Computed values

Compound	Space group	experiment	Method	Rigidity modulus [GPa]	Young's modulus E [GPa]	Poisson ratio	Theoretical density [g/cm^3]	Bulk modulus −V(∂P/∂V) [GPa]	Universal anisotropy index A^U
BaH2	P63/mmc	BaH2 (Pnma): density = 4.21 g/cm³ (273 K, printed as specific gravity)	r²SCAN	20.9	51.9	0.24	4.52	31.4	0.37
SnCe3	Pm-3m	-	r²SCAN	30.6	72.5	0.19	7.73	38.5	0.59